Calculated properties

We ran DFT (r2SCAN) on KNb4O6 (P4/mmm) and found that its formation energy is -2.48 eV/atom.
When Sn7VO16 (C2) is calculated with r2SCANh, the formation energy is -1.94 eV/atom.